Computed values

MgCaO$_2$ (Pmmn)
functional: r2SCAN
unit cell volume: 92.88 Å³
number of atoms in the cell: 8

beta-WB (Cmcm)
functional: r2SCAN
conventional cell volume: 82.76 Å³
number of atoms in the cell: 8

Pd$_4$Au$_3$Al (Fmmm)
functional: PBEsol
volume of the conventional unit cell (Z = 4): 489.5 Å³
volume per atom: 15.30 Å³

SrAl$_2$Si$_2$ (P$\bar{3}$m1)
functional: r2SCAN
unit cell volume (Z = 1): 113.2 Å³

Ga$_2$Al$_4$As$_3$Sb$_3$ (P3m1)
functional: r2SCAN
conventional cell volume (Z = 1): 313.5 Å³

HgCdTe2 (P-4m2)
functional: HSEsol
volume of the conventional unit cell: 135.7 Å³
number of formula units Z: 1

SbNbO$_4$ (Cmmm)
functional: PBEsol
conventional cell volume: 159.0 Å³
number of formula units Z: 2

Cr$_4$BC (P4/mbm)
functional: PET-OMat-S (machine-learned potential)
unit cell volume: 219.4 Å³
number of formula units Z: 4

Cs$_2$CaBr$_6$ (P2/m)
functional: r²SCAN+rVV10
volume of the unit cell: 360.7 Å³
number of formula units Z: 1

Gd$_4$PtCd (F$\bar{4}$3m)
functional: r2SCAN
unit cell volume (Z = 16): 2641 Å³

Tl2ZnCl4 (I-42m)
functional: r2SCAN
volume of the conventional unit cell (Z = 2): 413.4 Å³

InAl3N3As (P3m1)
functional: PBEsol
conventional cell volume (8 atoms): 113.6 Å³
volume per atom: 14.21 Å³

PbGe3Si2N8 (R-3m)
functional: PET-OMat-S (machine-learned potential)
unit cell volume (hexagonal axes, Z = 3): 441.5 Å³
volume per atom: 10.51 Å³

Ba3Ag2Ge4 (C2/m)
functional: r2SCAN
cell volume V (Z = 2): 514.4 Å³
volume per atom: 28.58 Å³

NbO (niobium monoxide) (Pm$\bar{3}$m)
functional: OFR2
unit-cell volume: 74.06 Å³
number of formula units Z: 3

L12 YPd$_3$ (Pm$\bar{3}$m)
functional: vdW-DF3-opt2
unit cell volume: 68.36 Å³
number of formula units Z: 1

BaSrIrGa (Cm)
functional: PBEsol
conventional cell volume (Z = 2): 268.4 Å³
volume per atom: 33.55 Å³

AgTlSiSe4 (I-4)
functional: PBEsol
unit-cell volume: 353.5 Å³
number of formula units Z: 2

LaAu (Cmcm)
functional: r2SCAN
cell volume (8 atoms): 221.8 Å³

Ca2SrAl2As4 (C2/m)
functional: PBEsol
cell volume V: 433.6 Å³
number of atoms in the cell: 18

Co$_2$O(PO$_4$) (P4$_1$22)
functional: r2SCAN
unit cell volume (32 atoms): 344.0 Å³
volume per atom: 10.75 Å³

rock salt scandium nitride
functional: rVV10
volume of the conventional unit cell: 92.85 Å³
number of formula units Z: 4

NaCuF$_2$ (P4/mmm)
functional: WC
volume of the conventional unit cell (4 atoms): 46.90 Å³

Sr$_2$SH$_2$ (P$\bar{3}$m1)
functional: PBEsol
cell volume V: 102.1 Å³
number of atoms in the cell: 5

CdZnTe$_2$ (P3m1)
functional: bond-order (force field)
volume of the unit cell (4 atoms): 122.8 Å³
volume per atom: 30.71 Å³

Hf$_3$NiGe$_3$ (C2/m)
functional: PBEsol
unit cell volume: 464.0 Å³
number of atoms in the cell: 28
volume per atom: 16.57 Å³

Bi$_2$VTe$_5$ (P4/mmm)
functional: r²SCAN+rVV10
volume of the unit cell: 247.8 Å³
number of atoms in the cell: 8

TlMo6O17 (P-3m1)
functional: r2SCAN
volume of the conventional unit cell: 373.4 Å³
number of formula units Z: 1

Co$_2$AlSi$_2$ (P$\bar{3}$m1)
functional: MS0
cell volume (Z = 1): 59.96 Å³

Mg$_4$Ag$_2$Ga$_5$ (P2/m)
functional: r2SCAN
cell volume (11 atoms): 200.2 Å³

RuPt$_2$Li (P4/mmm)
functional: optPBE-vdW
unit cell volume (4 atoms): 58.44 Å³
volume per atom: 14.61 Å³

Ga$_2$TeS (R$\bar{3}$m)
functional: LDA
unit cell volume (hexagonal axes): 248.2 Å³
number of formula units Z: 3